{"compound": "monoclinic NiHfGe2", "space_group": "P21/m", "method": "PBEsol+DMFT", "electronic heat capacity coefficient γ [mJ/(mol K²)]": 2.916}
{"compound": "orthorhombic RhLaLiSi2", "space_group": "F222", "method": "PBEsol+DMFT", "electronic heat capacity coefficient γ [mJ/(mol K²)]": 7.965}
{"compound": "tetragonal Ir2ScSi2", "space_group": "P4/nmm", "method": "r2SCAN", "energy above hull [meV/atom]": 26, "cohesive energy [eV/atom]": 6.55, "states at Fermi level [per eV per atom]": 0.44, "unenhanced Sommerfeld coefficient [mJ/(mol K²)]": 5.15, "density [g/cm³]": 10.2, "formation energy with spin-orbit coupling [eV/atom]": -1.020}
{"compound": "Cs3SnSb3", "space_group": "Cm", "method": "r2SCAN+rVV10", "energy above hull [meV/atom]": 28, "cohesive energy [eV/atom]": 2.55, "states at Fermi level [per eV per atom]": 0.02, "unenhanced Sommerfeld coefficient [mJ/(mol K²)]": 0.35, "density [g/cm³]": 4.77, "formation energy with spin-orbit coupling [eV/atom]": -0.525}
{"compound": "Cs2UNpS4", "space_group": "P2/m", "method": "r2SCAN+rVV10", "energy above hull [meV/atom]": 0.0, "cohesive energy [eV/atom]": 4.95, "states at Fermi level [per eV per atom]": 0.17, "unenhanced Sommerfeld coefficient [mJ/(mol K²)]": 3.12, "density [g/cm³]": 6.00, "formation energy with spin-orbit coupling [eV/atom]": -1.814}
{"compound": "rhombohedral MnCa3Sr4O8", "space_group": "R-3m", "method": "r2SCAN+U", "vibrational entropy (50 K) [J/(mol K)]": 29, "vibrational entropy (100 K) [J/(mol K)]": 106, "vibrational entropy (200 K) [J/(mol K)]": 274, "vibrational entropy (298 K) [J/(mol K)]": 403, "vibrational entropy (600 K) [J/(mol K)]": 662, "vibrational entropy (1000 K) [J/(mol K)]": 862}
{"compound": "cubic Nb3Se", "space_group": "Pm-3n", "method": "PBEsol+DMFT", "electronic heat capacity coefficient γ [mJ/(mol K²)]": 7.052}
{"compound": "orthorhombic NiCoZr2", "space_group": "Amm2", "system": "uniaxial strain ε = -1% along [001]", "method": "PBEsol+DMFT", "electronic heat capacity coefficient γ [mJ/(mol K²)]": 8.960}
{"compound": "monoclinic Tb5Te7", "space_group": "C2/m", "method": "r2SCAN+rVV10, harmonic, at constant volume", "harmonic heat capacity at 298 K by r2SCAN [J/(mol K)]": 293}
{"compound": "FeRh6Zn", "space_group": "P4/mmm", "method": "r2SCAN", "energy above hull [meV/atom]": 74, "cohesive energy [eV/atom]": 4.97, "states at Fermi level [per eV per atom]": 0.93, "unenhanced Sommerfeld coefficient [mJ/(mol K²)]": 17.60, "density [g/cm³]": 11.31}
{"compound": "Ti6Mn4FeRu", "space_group": "I4/mmm", "method": "PBEsol+DMFT", "electronic heat capacity coefficient γ [mJ/(mol K²)]": 31.60}
{"compound": "hexagonal Al5Ru", "space_group": "P-62m", "method": "PBEsol+DMFT", "electronic heat capacity coefficient γ [mJ/(mol K²)]": 5.442}
{"compound": "trigonal NiWP8", "space_group": "P-31c", "method": "r2SCAN", "energy above hull [meV/atom]": 15, "cohesive energy [eV/atom]": 4.24, "states at Fermi level [per eV per atom]": 0.17, "unenhanced Sommerfeld coefficient [mJ/(mol K²)]": 3.9, "density [g/cm³]": 5.53, "formation energy with spin-orbit coupling [eV/atom]": -0.259}
{"compound": "monoclinic Y4Sr3S8", "space_group": "C2/m", "method": "r2SCAN+rVV10", "energy above hull [meV/atom]": 72, "cohesive energy [eV/atom]": 5.56, "states at Fermi level [per eV per atom]": 0.24, "unenhanced Sommerfeld coefficient [mJ/(mol K²)]": 8.4, "density [g/cm³]": 3.90}
{"compound": "Au8Al3 with Bi substituted for 4 of the 12 Al atoms", "method": "r2SCAN", "remark": "it fails the test of stability", "volume change on forming from the elements [%]": -2.80, "heat of formation [eV/atom]": -0.135, "energy above competing phases [eV/atom]": 0.059}
{"compound": "ScCr4Al8", "space_group": "I4/mmm", "method": "r2SCAN", "energy above hull [meV/atom]": 39, "cohesive energy [eV/atom]": 3.86, "states at Fermi level [per eV per atom]": 0.32, "unenhanced Sommerfeld coefficient [mJ/(mol K²)]": 9.9, "density [g/cm³]": 3.80}
{"compound": "cubic CaSrB12", "space_group": "Fm-3m", "method": "r2SCAN", "energy above hull [meV/atom]": 1, "cohesive energy [eV/atom]": 6.08, "states at Fermi level [per eV per atom]": 0.012, "unenhanced Sommerfeld coefficient [mJ/(mol K²)]": 0.4, "density [g/cm³]": 2.96}
{"compound": "hexagonal ZnLaSi", "space_group": "P-6m2", "method": "r2SCAN", "energy above hull [meV/atom]": 0.0, "cohesive energy [eV/atom]": 4.08, "states at Fermi level [per eV per atom]": 0.61, "unenhanced Sommerfeld coefficient [mJ/(mol K²)]": 4.29, "density [g/cm³]": 5.69}
{"compound": "tetragonal AgCu3La2Ge4", "space_group": "P-4m2", "method": "r2SCAN", "energy above hull [meV/atom]": 48, "cohesive energy [eV/atom]": 4.32, "states at Fermi level [per eV per atom]": 0.32, "unenhanced Sommerfeld coefficient [mJ/(mol K²)]": 7.6, "density [g/cm³]": 7.64}
{"compound": "orthorhombic Ga8Co3Sc3", "space_group": "Immm", "method": "r2SCAN", "energy above hull [meV/atom]": 42, "cohesive energy [eV/atom]": 3.96, "states at Fermi level [per eV per atom]": 0.32, "unenhanced Sommerfeld coefficient [mJ/(mol K²)]": 10.6, "density [g/cm³]": 6.59}
{"compound": "monoclinic Fe3Sm4B6", "space_group": "C2/m", "method": "r2SCAN", "states at Fermi level [per eV per atom]": 0.27, "unenhanced Sommerfeld coefficient [mJ/(mol K²)]": 8.5, "density [g/cm³]": 7.40, "net moment without 4f moments [μB per formula unit]": 0.00}
{"compound": "trigonal V2HfSSe5", "space_group": "P3m1", "method": "PBEsol+DMFT", "electronic heat capacity coefficient γ [mJ/(mol K²)]": 40.131}
{"compound": "CuIn3P2Te2", "space_group": "P-4m2", "method": "r2SCAN+rVV10", "isochoric heat capacity (50 K) [J/(mol K)]": 74.4, "isochoric heat capacity (100 K) [J/(mol K)]": 130.4, "isochoric heat capacity (200 K) [J/(mol K)]": 173.6, "isochoric heat capacity (298 K) [J/(mol K)]": 187.2, "isochoric heat capacity (600 K) [J/(mol K)]": 196.0, "isochoric heat capacity (1000 K) [J/(mol K)]": 198.4}
{"compound": "amorphous 42.9In2O3-34.3SnO2-22.9SiO2 (mol%)", "method": "r2SCAN+rVV10", "remark": "a learned potential made the glass", "vibrational entropy at 300 K [k_B per atom]": 2.44, "zero-point energy [meV/atom]": 70.1}